| crystal | space group | method | result | measured |
|---|---|---|---|---|
| NaCaInBr$_6$ | P$\bar{3}$1c, #163 | r²SCAN+rVV10 | ab-plane hole mass 18 mₑ; effective mass of holes in the c direction 1.1 mₑ | - |
| BaBe2Si2O7 | Pmn21 | r2SCAN meta-GGA | effective mass of holes in the c direction 3.6 mₑ; hole effective mass along [100] 6.9 mₑ; hole effective mass along the b axis 17 mₑ | - |
| Ba$_5$Sb$_2$AsO | Cmc2$_1$, #36 | r²SCAN+rVV10 | effective mass of holes in the c direction 0.53 mₑ; hole effective mass along [100] 3.1 mₑ; hole effective mass along the b axis 7.0 mₑ | - |
| V2AtBr5 | C2 | r²SCAN+U+rVV10 | hole effective mass along the b axis 2.0 mₑ; hole effective mass along [100] 4.0 mₑ; effective mass of holes in the c direction 14 mₑ | - |
| Cs$_2$K$_2$OCl$_2$ | I4/mmm, #139 | r²SCAN+rVV10 | ab-plane hole mass 1.3 mₑ | - |
| BaAg2SiTe2S2 | Fmm2 | r²SCAN+rVV10 | hole effective mass along the b axis 0.34 mₑ; hole effective mass along [100] 0.56 mₑ; effective mass of holes in the c direction 0.81 mₑ | - |
| SiOF$_2$ | P2$_1$, #4 | r²SCAN+rVV10 | hole effective mass along [100] 14 mₑ; hole effective mass along the b axis 15 mₑ | - |
| Ba$_2$Cu$_2$PuSe$_5$ | C2/m, #12 | r²SCAN+rVV10 | hole effective mass along the b axis 0.57 mₑ; hole effective mass along [100] 1.5 mₑ; hole effective mass m$_h$* normal to the (001) plane 4.9 mₑ | - |
| tetragonal TlS | I4/mcm, #140 | r²SCAN+rVV10 | ab-plane hole mass 0.43 mₑ; effective mass of holes in the c direction 1.1 mₑ | hole mass 0.11 m_e (tetragonal, density-of-states) |
| CsRbNaAs | P63mc | r²SCAN+rVV10 | ab-plane hole mass 3.8 mₑ; effective mass of holes in the c direction 4.2 mₑ | - |
| Mg$_2$Nb$_2$MoO$_8$ | C2/c, #15 | r²SCAN+U | hole effective mass along the b axis 3.0 mₑ; hole effective mass along [100] 4.9 mₑ; effective mass of holes in the c direction 17 mₑ | - |
| rhombohedral CsErSe2 | R-3m | r²SCAN+rVV10 | ab-plane hole mass 0.50 mₑ; effective mass of holes in the c direction 4.0 mₑ | - |